WSSe, sheet, two layers, turned 180°, S over W by PET-OMat-S+D3(BJ) (machine-learned potential) => bilayer binding energy 0.530 J m⁻²